Calculated properties

Q: What does r²SCAN give for the 193Ir nuclear gamma resonance (NGR) spectrum of Co$_2$Ir [C2/m, no. 12]?
A: The δ(Ir) relative to metallic Ir is 0.53 mm/s.

Q: What does r²SCAN give for the 193Ir nuclear gamma resonance (NGR) spectrum of LaIr$_4$Si$_2$ [P4$_2$/mnm, no. 136]?
A: The δ(Ir) relative to metallic Ir is -0.15 mm/s.